Formula & Symmetry & Theory & Remark & Result \\
\hline
tetragonal Fe$_{4}$Co$_{2}$PdNi & P4mm & MACE-MPA-0 (machine-learned potential) & doubtful: it relaxed to a cell whose proportions differ from the given one's by over 8% & cell volume 98.53 Å³; number of atoms in the cell 8 \\
rhombohedral Y$_{3}$VCo$_{8}$ & R3m & DFT-r2SCAN & - & cell volume (hexagonal axes, Z = 3) 538.6 Å³; volume per atom 14.96 Å³ \\
cubic NiPt$_{3}$Si$_{8}$ & Pm-3m & SCAN+rVV10 & - & conventional cell volume 179.5 Å³; number of atoms in the cell 12 \\
hexagonal Zr$_{2}$Al$_{3}$C$_{4}$ & P6$_{3}$/mmc & DFT-r2SCAN & - & volume of the conventional unit cell (18 atoms) 215.8 Å³; volume per atom 11.99 Å³ \\
MgZnZr2Bi2 & Imma & r2SCAN+SOC & - & cell volume 568.6 Å³; number of formula units Z 4; volume per atom 23.69 Å³ \\
chlorargyrite (silver chloride) & - & vdW-DF3-opt2 & - & cell volume V (Z = 4) 167.9 Å³ \\
monoclinic Mn(SeO$_{3}$)$_{2}$ (manganese(IV) selenite) & P2$_{1}$/c & r2SCAN+U & - & unit-cell volume 251.8 Å³; number of formula units Z 2 \\
orthorhombic ZrSi$_{4}$Ge$_{5}$ & Imm2 & SevenNet-0 (machine-learned potential) & - & unit cell volume (Z = 2) 461.3 Å³ \\
orthorhombic LaCoInO$_{5}$ & Pnma & r2SCAN+U & - & unit-cell volume 432.0 Å³; number of atoms in the cell 32; volume per atom 13.50 Å³ \\
monoclinic Hf$_{4}$Ta$_{4}$GaSi$_{3}$ & P2 & PET-OMat-S (machine-learned potential) & - & unit cell volume (Z = 1) 210.7 Å³ \\
orthorhombic Na$_{2}$Au$_{4}$CdS$_{4}$ & Ibam & DFT-PBE & - & unit cell volume 1023 Å³; number of atoms in the cell 44 \\
Y3GeSe2 & Immm & DFT-r2SCAN & - & conventional cell volume (Z = 2) 295.4 Å³ \\
monoclinic Sr$_{2}$AgIn & P2$_{1}$/m & DFT-r2SCAN & - & conventional cell volume (Z = 2) 274.8 Å³ \\
monoclinic La$_{2}$Zn$_{3}$Ag$_{5}$ & C2 & SOGGA & - & cell volume V (20 atoms) 408.4 Å³; volume per atom 20.42 Å³ \\
rhombohedral KNa$_{4}$F$_{5}$ & R-3m & DFT-HSE06 & - & volume of the conventional unit cell (hexagonal axes) 411.1 Å³; number of atoms in the cell 30 \\
BeCdGeS3O & P1 & DFT-r2SCAN & - & unit-cell volume (Z = 1) 131.2 Å³ \\
Fe3SSe2 & P3m1 & SevenNet-l3i5 (machine-learned potential) & - & unit cell volume (12 atoms) 208.6 Å³ \\
RbOs$_{2}$O$_{6}$ beta-pyrochlore & - & DFT-PBEsol & - & conventional cell volume (72 atoms) 1026 Å³; volume per atom 14.25 Å³ \\
CsCl-type LaIn & Pm-3m & DFT-r2SCAN & - & volume of the unit cell (2 atoms) 61.94 Å³ \\
orthorhombic TiTa$_{4}$ & Fmmm & DFT-PBEsol & - & volume of the unit cell 348.9 Å³; number of atoms in the cell 20 \\
SiGe & P3m1 & SevenNet-0 (machine-learned potential) & - & unit cell volume (6 atoms) 130.8 Å³ \\
Ti4Al3Ag & I4/mmm & PET-OMAD-S (machine-learned potential) & - & unit-cell volume (16 atoms) 254.4 Å³; volume per atom 15.90 Å³ \\
MnFe5Co2 & Pmmm & vdW-DF2 & - & unit cell volume (8 atoms) 97.27 Å³ \\
tetragonal ScRhGaAl$_{4}$ & P4/mmm & DFT (LDA) & - & cell volume V (7 atoms) 113.3 Å³ \\
monoclinic LaY$_{2}$CuO$_{6}$ & Pm & DFT-PBEsol & - & conventional cell volume 131.6 Å³; number of atoms in the cell 10; volume per atom 13.16 Å³ \\
bcc antimony & - & MS2 & - & unit cell volume (2 atoms) 50.84 Å³; volume per atom 25.42 Å³ \\
cubic Ba$_{2}$CeRuO$_{6}$ & Fm-3m & DFT-r2SCAN & - & conventional cell volume 599.2 Å³; number of formula units Z 4; volume per atom 14.98 Å³ \\
TaNbP2 & P4/mmm & MACE-MPA-0 (machine-learned potential) & - & conventional cell volume 60.08 Å³; number of atoms in the cell 4 \\
rhombohedral CaIrGe$_{2}$ & R-3m & OFR2 & - & volume of the conventional unit cell (hexagonal axes, Z = 3) 228.9 Å³; volume per atom 19.08 Å³ \\
triclinic Mg$_{3}$ZnGa$_{2}$P$_{2}$N$_{8}$ & P1 & DFT-r2SCAN & - & unit-cell volume 174.1 Å³; number of formula units Z 1 \\
Ti5Fe16Al4Si3 & Immm & DFT-r2SCAN & - & unit cell volume (Z = 2) 642.3 Å³ \\
orthorhombic MoTc$_{2}$Ni$_{3}$Si$_{3}$ & Pnma & DFT-r2SCAN & - & unit cell volume (Z = 4) 440.6 Å³; volume per atom 12.24 Å³ \\